First-principles data

compound	space group	functional	directionally averaged Drude plasma energy [eV]
monoclinic C$_3$Cr$_2$Ta$_2$	No. 12	r2SCAN, from the Fermi surface	2.42